{"compound": "orthorhombic TlGeI3", "space_group": "#62", "method": "PET-OMat-S (machine-learned potential)", "unit cell volume (20 atoms) [Å³]": 788.5}
{"compound": "monoclinic Bi2SbGaTe6", "space_group": "#8", "method": "rev-vdW-DF2", "unit-cell volume (20 atoms) [Å³]": 651.1, "volume per atom [Å³]": 32.55}
{"compound": "orthorhombic Na2Pt3Al9", "space_group": "#63", "method": "r²SCAN", "unit-cell volume [Å³]": 939.7, "number of atoms in the cell": 56, "volume per atom [Å³]": 16.78}
{"compound": "Sc4AlInSi4", "space_group": "P4/m", "method": "r²SCAN", "volume of the unit cell [Å³]": 180.2, "number of formula units Z": 1}
{"compound": "MgZnCd2O4", "space_group": "Pmmm", "method": "PBEsol", "unit cell volume [Å³]": 92.78, "number of formula units Z": 1}
{"compound": "tetragonal GaAlP2", "space_group": "#115", "method": "MS2", "unit cell volume [Å³]": 81.16, "number of atoms in the cell": 4, "volume per atom [Å³]": 20.29}
{"compound": "orthorhombic MnPd6In5", "space_group": "#65", "method": "r²SCAN", "unit-cell volume [Å³]": 409.2, "number of atoms in the cell": 24, "volume per atom [Å³]": 17.05}
{"compound": "monoclinic CuAg3Cd2Si2S4Te4", "space_group": "#5", "method": "r²SCAN", "conventional cell volume (32 atoms) [Å³]": 824.1}